DFT results

orthorhombic CaMgO2 (Pnma, #62) by r²SCAN shifted to the HSE06 gap -> onset of direct absorption at 1 per μm 5.60 eV, calculated onset above band gap 0.63 eV, onset of direct absorption at 10 per μm 6.31 eV, direct absorption at 589 nm 0.00 per μm, efficiency of an ideal solar cell 0.5 μm thick by direct absorption 0.0 %
orthorhombic Ba2ZrO4 (Pbam, #55) by r²SCAN shifted to the HSE06 gap -> onset of direct absorption at 1 per μm 4.93 eV, calculated onset above band gap 0.47 eV, onset of direct absorption at 10 per μm 5.66 eV, direct absorption at 589 nm 0.00 per μm, efficiency of an ideal solar cell 0.5 μm thick by direct absorption 0.0 %
monoclinic CsNpF5 (C2/c, #15) by r²SCAN shifted to the HSE06 gap -> onset of direct absorption at 1 per μm 5.58 eV, calculated onset above band gap 1.47 eV, onset of direct absorption at 10 per μm 7.94 eV, direct absorption at 589 nm 0.00 per μm, efficiency of an ideal solar cell 0.5 μm thick by direct absorption 0.0 %
tetragonal ZnIn2CrF6 (I4/mmm, #139) by r²SCAN+U shifted to the HSE06 gap -> onset of direct absorption at 1 per μm 3.10 eV, calculated onset above band gap 0.50 eV, onset of direct absorption at 10 per μm 4.43 eV, direct absorption at 589 nm 0.00 per μm, efficiency of an ideal solar cell 0.5 μm thick by direct absorption 2.7 %